SiP2Se6 (space group R3)
functional: r2SCAN + spin-orbit coupling
remark: The undoped crystal's own electrons and holes change the coefficient by 10 μV/K or more up to 10¹⁸ per cm³ at 900 K, and the second set's often at heavier doping and lower temperature too. Those values hang on the gap, and on giving electrons and holes the same relaxation time. r2SCAN usually makes a gap too narrow. HSE06 gives these bands a gap of 1.72 eV
intrinsic thermopower at 900 K: -528 μV K⁻¹

W3MoSe4S4 (space group P-6m2)
functional: r2SCAN + spin-orbit coupling
remark: The undoped crystal's own electrons and holes change the coefficient by 10 μV/K or more up to 10¹⁹ per cm³ at 900 K, and the second set's often at heavier doping and lower temperature too. Those values hang on the gap, and on giving electrons and holes the same relaxation time. r2SCAN usually makes a gap too narrow. HSE06 gives these bands a gap of 0.95 eV
intrinsic thermopower at 600 K: -197 μV K⁻¹
intrinsic thermopower at 900 K: -159 μV K⁻¹

Ge$_2$Sb$_2$Se$_5$ (space group #164)
functional: HSE06 + spin-orbit coupling
S$_a$ (undoped, 300 K): 38 μV K⁻¹
S$_a$ (undoped, 600 K): 9 μV K⁻¹
S$_a$ (undoped, 900 K): -17 μV K⁻¹
S$_c$ (undoped, 300 K): -66 μV K⁻¹
S$_c$ (undoped, 600 K): -71 μV K⁻¹
S$_c$ (undoped, 900 K): -55 μV K⁻¹

Bi$_2$Ge$_3$Se$_6$ (space group #160)
functional: HSE06 + spin-orbit coupling
S$_a$ (undoped, 900 K): -11 μV K⁻¹

In$_2$CuAgS$_4$ (space group #82)
functional: HSE06 + spin-orbit coupling
S$_a$ (undoped, 900 K): -487 μV K⁻¹
S$_c$ (undoped, 900 K): -476 μV K⁻¹

Ga$_2$Th (space group #191)
functional: r2SCAN + spin-orbit coupling
remark: The undoped crystal's own electrons and holes change the coefficient by 10 μV/K or more up to 10²¹ per cm³ at 300 K, up to 10²¹ at 600 K and up to 10²¹ at 900 K, and the second set's often at heavier doping and lower temperature too. Those values, of which some even have their sign reversed, hang on the overlap, and on giving electrons and holes the same relaxation time. r2SCAN can close a real gap
S$_a$ (undoped, 300 K): -32 μV K⁻¹
S$_a$ (undoped, 600 K): -47 μV K⁻¹
S$_a$ (undoped, 900 K): -48 μV K⁻¹
S$_c$ (undoped, 300 K): -51 μV K⁻¹
S$_c$ (undoped, 600 K): -78 μV K⁻¹
S$_c$ (undoped, 900 K): -80 μV K⁻¹

IrSbTe (space group #198)
functional: r2SCAN + spin-orbit coupling
remark: The undoped crystal's own electrons and holes change the coefficient by 10 μV/K or more up to 10¹⁸ per cm³ at 900 K, and the second set's often at heavier doping and lower temperature too. Those values hang on the gap, and on giving electrons and holes the same relaxation time. r2SCAN usually makes a gap too narrow. HSE06 gives these bands a gap of 1.22 eV
intrinsic thermopower at 600 K: 369 μV K⁻¹
intrinsic thermopower at 900 K: 200 μV K⁻¹

Be$_2$GeSiP$_4$ (space group #82)
functional: r2SCAN + spin-orbit coupling
S$_a$ (undoped, 600 K): -2 μV K⁻¹
S$_a$ (undoped, 900 K): 61 μV K⁻¹
S$_c$ (undoped, 600 K): 140 μV K⁻¹
S$_c$ (undoped, 900 K): 183 μV K⁻¹